| Compound | Symmetry | System | Functional | Remark | Result |
|---|---|---|---|---|---|
| C9H9Br2CuN2 | C2/m | - | r²SCAN+rVV10 shifted to the HSE06 gap | - | n(0) 2.27; high-frequency relative permittivity 5.15; n at 589 nm 1.47; long-wavelength refractive-index anisotropy 0.587; Δn(589 nm) 0.896; threshold energy for direct absorption of 1 per micrometer 1.27 eV |
| Cr2AlC(0001) (P63/mmc) deposited on InSe(0001) (P63/mmc) | - | - | r²SCAN+rVV10 | this method failed a lab check: work of separation | work of separation (WoS) 1.73 J m⁻² |
| ScGa2AlN4 | Pmm2 | under uniaxial strain of +2% in the [100] direction | N12 | - | volume per atom 12 Å³ per atom |
| Fe3CoMn2 | P4/mmm | external pressure of 5 GPa | GGA-PBEsol | doubtful; without LO-TO splitting | highest optical phonon frequency at Γ 289 cm^-1 |
| ZnAu2I4 | I-42m | - | r²SCAN+rVV10 | - | dNN(Zn–I) 2.62 Å; dNN(Au–I) 2.77 Å |
| wolframite-type ScTaO4 | P2/c | +2% uniaxial strain along [100], other dimensions held | HSE | - | computed energy band gap 5.7 eV |
| SrRhPdSn2 | I-4m2 | - | r²SCAN | - | Pd-site Vzz 2.59 ×10²¹ V/m²; palladium electric field gradient (EFG) asymmetry parameter 0.00; absolute value of the nuclear quadrupole coupling constant of palladium 41.4 MHz; highest NQR transition frequency for Pd 12.4 MHz; Sn-site Vzz 9.74 ×10²¹ V/m²; tin electric field gradient (EFG) asymmetry parameter 0.78 |
| LaMnFePb2 | I-4m2 | - | optB86b-vdW | not the ground state | computed energy band gap 0.0 eV |
| NbMoPt6 | P-6m2 | - | GGA-PBEsol | - | volume per atom 15 Å³ per atom |
| Pd8Bi2P | Immm | - | r²SCAN | - | avg. Bader vol. (Pd) 16.8 Å3; avg. Bader vol. (Bi) 19.5 Å3; avg. Bader vol. (P) 12.2 Å3 |
| Cu4InSb | F-43m | Cd(Sb) defect, 1 out of 4 | GGA-PBEsol | doubtful | energy of substitution -0.6 eV |
| Zr3CuAl3Ge2 | P-62m | - | r²SCAN | - | Zr 4d PDOS at EF (states/eV/Zr atom) 0.42; Cu 3d PDOS at EF (states/eV/Cu atom) 0.026; Al 3p PDOS at EF (states/eV/Al atom) 0.047; Ge 4s PDOS at EF (states/eV/Ge atom) 0.001; Ge 4p PDOS at EF (states/eV/Ge atom) 0.020 |
| Ba2BiCl | R-3m | - | SCAN+rVV10 | - | electron band mass 0.39 m0 |
| InCSO3F3 | P-1 | - | r²SCAN+rVV10 shifted to the HSE06 gap | - | threshold energy for direct absorption of 1 per micrometer 5.15 eV; computed offset of the absorption onset above the band gap 0.28 eV; threshold energy for direct absorption of 10 per micrometer 5.27 eV; direct contribution to the absorption coefficient at 589 nm 0.00 per μm; maximum theoretical PV efficiency for a 0.5-micrometer-thick absorber (direct absorption only) 0.0 % |
| YMg3Ni8 | R3m | - | r²SCAN | - | avg. Bader vol. (Y) 14.1 Å3; avg. Bader vol. (Mg) 5.7 Å3; avg. Bader vol. (Ni) 16.2 Å3 |
| CoFe7B4 | Amm2 | - | PBEsol+DMFT | - | largest long-lived d-shell local moment in the paramagnetic state 1.153 μB; largest instantaneous d-shell moment m_inst 2.027 μB; quasiparticle mass enhancement 2.130 |